Computed values

compound & symmetry & functional & result \\
\hline
TiAl & P-6m2 & EAM (force field) & volume of the conventional unit cell 33.16 Å³; number of formula units Z 1; volume per atom 16.58 Å³ \\
Rb2SiF6 & Fm-3m & r2SCAN & volume of the conventional unit cell 593.6 Å³; number of formula units Z 4; volume per atom 16.49 Å³ \\
Hg2BrCl & I4mm, tetragonal & r2SCAN+D4 & volume of the conventional unit cell 233.3 Å³; number of formula units Z 2 \\
AgCaTe2 & P4/mmm, tetragonal & MACE-MPA-0 (machine-learned potential) & volume of the conventional unit cell (4 atoms) 118.3 Å³; volume per atom 29.56 Å³ \\